First-principles data

TiCu3In2 intermetallic (space group No. 123)
functional: DFT-PBEsol
net moment: 0.11 μB per atom

hafnium aluminum nitride Hf5Al2N3 (space group No. 166), under uniaxial strain of +0.5% in the [11-20] direction
functional: PET-MAD-S 1.6 (machine-learned potential)
energy relative to the unstrained cell: 0.284 meV/atom
uniaxial stress, positive in tension: 1.268 GPa